DFT results

Hg3PbSe4 [P-43m] / HSE06 / conventional cell volume 255.8 Å³ / number of formula units Z 1
CaZn2As2 [P-3m1] / HSEsol / conventional cell volume (5 atoms) 102.2 Å³
cubic cesium tin chloride / revPBE+D3 / conventional cell volume (5 atoms) 175.3 Å³
Al4 O9 Rh2 [P-3c1] / HSE06 / conventional cell volume (30 atoms) 273.6 Å³